In₂Al₃BiSb₄ (R3m), (11-23) facet by r²SCAN+rVV10 → surface energy 0.68 J/m²